Simulation summary

Pt4RhFe in No. 38 was studied in PBEsol (remark: another spin order may be lower), where its net magnetic moment equals 4.73 μB per formula unit. AgFe3S2O14H6 in No. 166 was studied in r2SCAN+U, where its net moment per formula unit equals 0.00 μB. Within r2SCAN, G-phase Ni16Sc6Si7 (remark: the magnetic order is undecided) is found to have a total spin moment of 1.01 μB per formula unit. BiY3O4I4 in No. 25 was studied in PBEsol, where its net moment per formula unit equals 0.00 μB. Within r2SCAN, Al3MgAg4O8 in No. 166 (remark: the magnetic order is undecided) is found to have a total spin moment per formula unit of 0.89 μB. Within r2SCAN, K4BN2Cl in No. 12 is found to have a total magnetic moment of 0.00 μB/formula unit. Within PBE+U, Al14GdCa12 in No. 12 (remark: another spin order may be lower) is found to have a magnetic moment of 7.6 μB per formula unit. Within r2SCAN, AgCu2La5 in No. 140 is found to have a magnetic moment of 2.11 μB per formula unit. Within PBEsol, RhCu3N in No. 221 is found to have a total spin moment per formula unit of 0.00 μB. Within r2SCAN, Ni5Co2Si in No. 139 (remark: the magnetic order is undecided) is found to have a net magnetic moment of 5.81 μB per formula unit. Al5IrNi2Co2 in No. 10 was studied in r2SCAN (remark: another spin order may be lower), where its magnetic moment equals 2.05 μB per formula unit. GaZnMg in No. 129 was studied in PBEsol, where its total magnetic moment equals 0.00 μB per formula unit. Within HSE06, Fe2CoNiGe8 in Immm (remark: another spin order may be lower) is found to have a total spin moment of 2.35 μB per formula unit. MnLi5Na3O6 in No. 36 was studied in PBE+U (remark: another spin order may be lower), where its total spin moment per formula unit equals 3.0 μB. Within r2SCAN, GdTlSe2 in No. 227 is found to have a total magnetic moment of 0.00 μB/formula unit. Within PBEsol+SOC, NiCoRhTi in No. 47 is found to have a magnetic moment per formula unit of 1.33 μB.